Formula  Symmetry  System  Functional  Remark  Result  experimental value
antifluorite K2PtCl6  -  H interstitial (H_i)  DD-RSH-CAM  -  (+/0) level relative to the valence band maximum 2.78 eV; (+/0) level's depth below the conduction band minimum 1.94 eV; (0/-) level relative to the valence band maximum 3.82 eV; (0/-) level's depth below the conduction band minimum 0.90 eV  -
ordered Hf0.8Ti0.2Rh  P4/mmm  -  r2SCAN  -  real permittivity ε′ at 633 nm -2.3; imaginary part of the dielectric function at 633 nm 8.1  -
CaZn7O8  P3m1  at 300 K  r2SCAN  -  phonon frequency at 50% of cumulative κ_lat (grain size 100 nm) 96 cm^-1; phonon frequency at 90% of cumulative κ_lat (grain size 100 nm) 175 cm^-1  -
K2S2O7  C2/c  -  r2SCAN  -  energy above the ground-state hull 0.0 meV per atom; atomization energy per atom 4.31 eV atom⁻¹; ρ 2.58 g/cc  density = 2.512 g/cm³ (298 K)
C14H6Cl2F4N6  P2_1/c  -  r²SCAN+rVV10  -  energy above the ground-state hull 345 meV per atom; atomization energy per atom 5.09 eV atom⁻¹; ρ 1.89 g/cc  -
La2Ta2O7F2  C2/m  -  r²SCAN shifted to the HSE06 gap  -  threshold energy for direct absorption of 1 per micrometer 5.10 eV; computed optical absorption onset relative to E_g 0.44 eV; threshold energy for direct absorption of 10 per micrometer 5.26 eV; α_dir(589 nm) 0.00 per μm; ideal solar conversion efficiency of a 0.5 micron thick PV cell without phonon-assisted absorption 0.0 %  -
Cs3BeCl5  I4/mcm  -  r²SCAN+rVV10  -  closest Be–Cl contact distance 2.03 Å; closest Cs–Cl contact distance 3.38 Å  -
Ti2Fe2Zn  Immm  -  r2SCAN  -  mean interband ε″ (800–2500 nm) 36  -
ordered Mg0.25Cd0.5Hg0.25S  I-42m  +1% biaxial strain in the (001) plane  PBEsol  -  lowest zone-centre optic mode frequency (negative when imaginary) 43.12 cm^-1  -
NbNi7  Fm-3m  on the lattice of NbRh7  LDA  -  N(E) within ~0.2 eV of E_F 1.391 states/eV per atom; spin polarization near the Fermi level -57.18 %; largest local spin magnetic moment μ_spin 0.827 μB  -
CI4  I-42m  -  GW (G0W0@HSE06)  -  computed VBM–CBM gap 3.46 eV  -
amorphous Ge22Sn12Te66  -  -  r²SCAN+rVV10  a learned potential made the glass; this method failed its lab check; its conductivities tend to be low  AF thermal conductivity at 100 K 0.141 W/m-K; AF thermal conductivity at 150 K 0.146 W/m-K; AF thermal conductivity at 200 K 0.148 W/m-K; AF thermal conductivity at 250 K 0.149 W/m-K; AF thermal conductivity at 400 K 0.150 W/m-K; AF thermal conductivity at 500 K 0.150 W/m-K  -
Sc3GeSe2  Immm  -  r2SCAN  -  ρ 4.89 g/cc; decomposition energy (negative if stable) -19 meV per atom; density of states at the Fermi level 0.31 per eV per atom  -
LaRhAsN  P4/nmm  -  r2SCAN  -  absolute value of the nuclear quadrupole coupling constant of nitrogen 1.45 MHz; highest ν_NQR(N) 1.09 MHz  -
Pb2SnZnS4  Pm  -  PBEsol  -  formation enthalpy -0.48 eV atom⁻¹  -
HgPtCl6  C2/m  sheet, 2 layers  r²SCAN+D3(BJ)  -  cleavage energy 0.25 J m-2  -
Sr2Rh3Pt  R-3m  -  r2SCAN  -  computed VBM–CBM gap 0.00 eV  -
baddeleyite-type HfO2  -  complex of substitutional Sr on the Hf site and substitutional Sr on the Hf site (Sr_Hf–Sr_Hf)  HSE06  the host may rearrange around Sr_Hf–Sr_Hf(-2)  (2-/4-) level relative to the valence band maximum 2.18 eV; (2-/4-) level's depth below the conduction band minimum 3.51 eV  -
CsUTiSe5  Pmma  -  r²SCAN+rVV10  -  Fermi-level density of states g(E_F) in the presence of SOC 0.42 per eV per atom  -
ordered MoSe1.75S0.25  Cm  -  r2SCAN  doubtful: it includes the strain energy of another functional's geometry  formation enthalpy -0.67 eV atom⁻¹  -
NbTiSi  I4/mmm  -  PET-MAD-S 1.6 (machine-learned potential)  without LO-TO splitting  highest Γ-point phonon frequency 397 cm^-1  -
AgZnNiF6  C2/c  -  r²SCAN+U  -  silver electric field gradient (V_zz) -20.6 ×10²¹ V/m²; EFG asymmetry (Ag) 0.25; zinc electric field gradient (V_zz) -5.39 ×10²¹ V/m²; EFG asymmetry (Zn) 0.33; absolute value of the nuclear quadrupole coupling constant of zinc 15.9 MHz; highest ν_NQR(Zn) 4.68 MHz  -
MgScZnPt  P4mm  -  LDA  doubtful  mean Fermi velocity ⟨v_F⟩ 5.108 10⁵ m/s  -
Cs2Sc2NpTe6  C2/m  -  r²SCAN+rVV10  -  maximum integrated spin magnetization within an atomic sphere 3.28 μB  -
PbCdO3  Pnma  -  r2SCAN  -  energy above the ground-state hull 26 meV per atom; atomization energy per atom 3.58 eV atom⁻¹; ρ 9.13 g/cc; DFT+SOC formation energy -1.045 eV atom⁻¹  -
P6/mmm ThNi2(10-11) on Pmc21 AlInN2(010) [wurtzite (10-10)]  -  -  r²SCAN+rVV10 with HSE06 band edges  this method failed a lab check: a barrier's change between two metals on one substrate  n-type Schottky barrier 0.46 eV; p-type Schottky barrier 2.06 eV  -
Ca3Ni4Si4  I-43m  -  r2SCAN  -  Ca 3d PDOS at E_F (states/eV/Ca atom) 0.40; Ni 3d PDOS at E_F (states/eV/Ni atom) 0.74; Si 3p PDOS at E_F (states/eV/Si atom) 0.52  -
Ti5Al3  Cmmm  -  r2SCAN  -  Ti 3d PDOS at E_F (states/eV/Ti atom) 0.92; Al 3p PDOS at E_F (states/eV/Al atom) 0.15  -
film of Ni (111) on MoN-ended MoN (11−20)  -  -  r²SCAN+rVV10  -  work of separation 3.61 J m-2; min(W_sep, 2γ_metal) 3.61 J m-2; contact angle θ 62.6 °; interface spacing 1.87 Å  -
amorphous Ge27Si14Sb11Se48  -  -  a learned potential  -  mass density 4.250 g/cc; atom density 34.195 atoms/nm³; mean coordination number ⟨r⟩ 2.962  -
Ti3TaMg2C2  P3m1  -  PBEsol  -  lowest zone-centre optic mode frequency (negative when imaginary) 47.13 cm^-1  -
TlNb(PO4)2  C2/m  -  r2SCAN  -  m_e*[010] 0.72 m₀; electron effective mass along a direction 11° from [100] 4.0 m₀; electron effective mass at 11° from the normal to the ab plane 7.6 m₀  -